We ran r2SCAN on Co9Pd in Amm2 and found that its largest atomic moment is 1.99 μB, its magnetisation is 1.73 T, its size of the spin polarisation at Fermi level is 69 % and its lead of parallel spins over the best other order is 93 meV per magnetic atom.

We ran r2SCAN on trigonal InGeRuO6 in P312 and found that its largest atomic moment is 1.51 μB, its magnetisation is 0.00 T and its lead of parallel spins over the best other order is -53 meV per magnetic atom.

When trigonal Ni3TiO5 in P3 is calculated with r²SCAN+U (remark: the magnetic order is undecided), the largest atomic moment is 1.67 μB, the magnetisation is 0.09 T and the lead of parallel spins over the best other order is -65 meV per magnetic atom.

We ran r2SCAN on orthorhombic CuPdO2 in Pmmm and found that its largest atomic moment is 0.50 μB, its magnetisation is 0.00 T, its size of the spin polarisation at Fermi level is 0.00 % and its lead of parallel spins over the best other order is -30 meV per magnetic atom.

When VO2(M1) in P21/c is calculated with r2SCAN, the largest atomic moment is 0.86 μB, the magnetisation is 0.40 T, the size of the spin polarisation at Fermi level is 100 % and the lead of parallel spins over the best other order is 55 meV per magnetic atom.

We ran HSE06+D3 on In2Sn25S51 in P3 (remark: the magnetic order is undecided) and found that its largest atomic moment is 0.11 μB and its magnetisation is 0.01 T.

We ran r²SCAN+rVV10 on orthorhombic Mn3Po2Te in Pmmn and found that its largest atomic moment is 4.22 μB, its magnetisation is 0.00 T and its lead of parallel spins over the best other order is -321 meV per magnetic atom.

We ran r2SCAN on Nb2PSe2 in P21/m (remark: the magnetic order is undecided) and found that its largest atomic moment is 0.24 μB, its magnetisation is 0.00 T, its size of the spin polarisation at Fermi level is 0.00 % and its lead of parallel spins over the best other order is -2 meV per magnetic atom.